We ran r2SCAN+D3(BJ)-ATM on Y<sub>3</sub>Al<sub>2</sub>InN<sub>6</sub> (space group C2/m) and found that its lowest optical phonon frequency at Γ (imaginary shown as negative) is -320.8 cm^-1, its relative permittivity ε<sub>r</sub> (electronic contribution, averaged over directions) is 7.452 and its directionally averaged long-wavelength refractive index is 2.730.
When AcKSe<sub>2</sub> (space group R-3m) (in the AcTlSe<sub>2</sub> lattice) is calculated with r2SCAN, the lowest optical phonon frequency at Γ (imaginary shown as negative) is 85.53 cm^-1, the relative permittivity ε<sub>r</sub> (electronic contribution, averaged over directions) is 4.493, the directionally averaged long-wavelength refractive index is 2.120 and the linear birefringence (e-ray index minus o-ray index) is -0.236.